Task: estimate the r2SCAN+rVV10 result for Ca8As5S (space group I-4).
Answer: unit cell volume 689.1 Å³, number of atoms in the cell 28 and volume per atom 24.61 Å³

Task: estimate the r²SCAN result for Nd2ZnSi3 (space group Imm2).
Answer: unit cell volume 247.3 Å³, number of formula units Z 2 and volume per atom 20.61 Å³

Q: What does HSE06 give for Li6C3Cl2 (space group P21/c)?
A: The unit cell volume is 306.5 Å³ and the number of atoms in the cell is 22.

Q: What does r²SCAN give for ordered Ta0.5Nb0.5PtSi (space group Pmn21)?
A: The volume of the conventional unit cell is 181.8 Å³, the number of atoms in the cell is 12 and the volume per atom is 15.15 Å³.

Task: estimate the r²SCAN result for Rb2PdH6 (space group Fm-3m).
Answer: volume of the conventional unit cell 619.9 Å³ and number of formula units Z 4

Q: What does PET-OMat-S (machine-learned potential) give for In3Ga5As8 (space group Pm)?
A: The volume of the unit cell is 414.3 Å³ and the number of formula units Z is 1.

Q: What does PBE give for Th2AsN2 (space group I4/mmm)?
A: The cell volume is 213.2 Å³, the number of formula units Z is 2 and the volume per atom is 21.32 Å³.

Q: What does r²SCAN give for AgAsO4 (space group C2/c)?
A: The volume of the unit cell (Z = 4) is 359.5 Å³ and the volume per atom is 14.98 Å³.

Q: What does r²SCAN give for Zr2Co2Sn (space group P4/mbm)?
A: The volume of the unit cell (Z = 2) is 174.1 Å³.

Task: estimate the PBEsol result for TaWCo6 (space group P-6m2) (remark: doubtful).
Answer: unit-cell volume (Z = 1) 90.46 Å³ and volume per atom 11.31 Å³

Task: estimate the LDA result for Cu2InGaSe4 (space group I-4).
Answer: unit cell volume 367.8 Å³, number of formula units Z 2 and volume per atom 22.99 Å³

Q: What does MS-B86bl give for ZrV2N (space group P4/nmm)?
A: The unit-cell volume is 104.8 Å³ and the number of atoms in the cell is 8.

Task: estimate the r2SCAN+rVV10 result for W3Fe (space group Cmmm).
Answer: volume of the conventional unit cell 118.7 Å³ and number of atoms in the cell 8

Q: What does r2SCAN+D3(BJ) give for AlSnTe (space group C2/m)?
A: The unit cell volume is 390.3 Å³, the number of atoms in the cell is 12 and the volume per atom is 32.53 Å³.

Q: What does r2SCAN+rVV10 give for LiClO4 (space group R-3)?
A: The conventional cell volume (hexagonal axes) is 505.1 Å³ and the number of atoms in the cell is 36.

Task: estimate the PET-OMat-S (machine-learned potential) result for ordered Al1.5In0.5GaTe2S2 (space group Pm).
Answer: unit-cell volume 366.2 Å³, number of atoms in the cell 14 and volume per atom 26.16 Å³